AgIrSn4 (P4/mmm) by HISS → volume of the unit cell 137.8 Å³, number of atoms in the cell 6, volume per atom 22.97 Å³
B2Mn5MoSc2 (P4/mbm) by r2SCAN meta-GGA → volume of the unit cell 260.0 Å³, number of formula units Z 2
chalcopyrite As2CdGe by DFT (PBEsol) → volume of the unit cell (Z = 4) 401.0 Å³
A15 Mo3Si by DFT (PBE) → volume of the unit cell (8 atoms) 118.2 Å³